| Formula | Symmetry | Theory | Direct contribution to the absorption coefficient at 589 nm [per μm] |
|---|---|---|---|
| C4Cl2F6N4PS4 | C2/c | r2SCAN+rVV10 shifted to the HSE06 gap | 44 |